Simulation summary

## Sn5Ge6C (P3m1)
MS2 results
unit-cell volume: 311.2 Å³
number of atoms in the cell: 12

## NbNi3 (R-3m)
SevenNet-l3i5 (machine-learned potential) results
unit-cell volume (hexagonal axes): 445.8 Å³
number of formula units Z: 9
volume per atom: 12.38 Å³

## Li2MgZnAs2 (I-42d)
r2SCAN results
unit-cell volume: 440.9 Å³
number of formula units Z: 4

## Fe4Pt5Zn (P4/mmm)
r2SCAN results
unit-cell volume: 139.5 Å³
number of formula units Z: 1

## ZrTiGeSi3 (C2)
PBE results
unit-cell volume: 191.4 Å³
number of atoms in the cell: 12

## Yb2AgPtSb2 (P-4m2)
rMS-RPBEl results
unit-cell volume (6 atoms): 146.2 Å³
volume per atom: 24.37 Å³

## RbNaCuP (P21/m)
r2SCAN results
unit-cell volume: 208.2 Å³
number of formula units Z: 2
volume per atom: 26.03 Å³

## GdNi4In (F-43m)
r2SCAN results
unit-cell volume (24 atoms): 344.6 Å³

## PtIrSi (P4/nmm)
optB86b-vdW results
unit-cell volume: 90.14 Å³
number of formula units Z: 2

## PdP2S6 (Pmna)
vdW-DF2 results
unit-cell volume: 437.2 Å³
number of formula units Z: 2
volume per atom: 24.29 Å³

## Ca2PdRh (Fm-3m)
PET-OMat-S (machine-learned potential) results
unit-cell volume: 335.4 Å³
number of formula units Z: 4
volume per atom: 20.96 Å³

## SrHf3C2N2 (R-3m)
r2SCAN results
unit-cell volume (hexagonal axes, 24 atoms): 320.6 Å³

## Ni2GaO4 (Fd-3m)
r2SCAN results
unit-cell volume (56 atoms): 549.4 Å³
volume per atom: 9.810 Å³

## Hf2Ir6B (Fm-3m)
PBE results
unit-cell volume: 531.0 Å³
number of atoms in the cell: 36

## Sr2Au2SiGe (Pmm2)
PBEsol results
unit-cell volume: 145.0 Å³
number of atoms in the cell: 6
volume per atom: 24.17 Å³

## cubic elpasolite Cs2NaEuF6
r2SCAN results
unit-cell volume (Z = 4): 754.0 Å³

## CrBiMoSb3 (Pm)
PW91 results
remark: doubtful
unit-cell volume: 152.8 Å³
number of formula units Z: 1
volume per atom: 25.47 Å³

## Zr2MoRh (Fm-3m)
PBEsol results
unit-cell volume: 277.7 Å³
number of formula units Z: 4
volume per atom: 17.35 Å³

## TaMn2B6 (P6/mmm)
MACE-MPA-0 (machine-learned potential) results
unit-cell volume (9 atoms): 72.51 Å³

## Pb5Sn3 (P4/mmm)
rev-vdW-DF2 results
unit-cell volume: 257.2 Å³
number of atoms in the cell: 8

## Pd5AuSn2 (P4/mmm)
r2SCAN results
unit-cell volume (Z = 1): 131.0 Å³

## A15 V3As (Pm-3n)
HSE06 results
unit-cell volume (8 atoms): 102.4 Å³
volume per atom: 12.80 Å³

## TiTaBi2 (P21/m)
r²SCAN+rVV10 results
unit-cell volume (8 atoms): 181.8 Å³

## AuAsO4 (C2/c)
PBEsol results
unit-cell volume (Z = 4): 377.8 Å³

## InPS4 (P-42c)
r²SCAN+rVV10 results
unit-cell volume (12 atoms): 311.9 Å³

## BaCaMg4P4 (Cmme)
r2SCAN results
unit-cell volume: 914.2 Å³
number of atoms in the cell: 40
volume per atom: 22.85 Å³

## SrPbZr2O6 (P4/mmm)
PBE results
unit-cell volume (Z = 1): 145.9 Å³

## Zr2Pt2Se7Te (P3m1)
rev-vdW-DF2 results
unit-cell volume: 284.0 Å³
number of formula units Z: 1

## YNi2CAs (Cmcm)
PBE results
unit-cell volume (Z = 4): 280.4 Å³

## Pb2SnNb3O9 (P4/mmm)
SevenNet-l3i5 (machine-learned potential) results
unit-cell volume: 208.3 Å³
number of formula units Z: 1
volume per atom: 13.89 Å³

## TeSe3O (P1)
PBEsol results
unit-cell volume: 239.1 Å³
number of formula units Z: 2

## HfGeO4 (Pmn21)
PBEsol results
unit-cell volume: 125.5 Å³
number of atoms in the cell: 12